Compound  Symmetry  Method  Voigt–Reuss–Hill shear modulus [GPa]  Modulus of elasticity (Hill average) [GPa]  Poisson's ratio (Voigt–Reuss–Hill average)  Longitudinal sound speed in the polycrystalline material [km s⁻¹]  Transverse sound velocity v_t of the polycrystalline aggregate [km s⁻¹]  Elastic-constant Debye temperature T_D [K]
Sr4BiAs  Cmcm  GGA-PBEsol  20.09  49.18  0.224  3.345  1.996  201.4